Calculated properties

Y$_{2}$In$_{2}$GaN$_{5}$ [R-3m] (-0.75% (10-10) biaxial strain) was studied in HSE06, where its strain component in the direction normal to (10-10) equals 0.734 %.